| compound | symmetry | system | functional | remark | energy per atom referenced to the P3m1-ordered phase with 0% unlike pairs [meV per atom] |
|---|---|---|---|---|---|
| W3TaS2Se4Te2 | P3m1, #156 | P3m1 ordering, 8% unlike pairs | HSE06+D3(BJ) | doubtful: it includes the strain energy of another functional's geometry | -1.872 |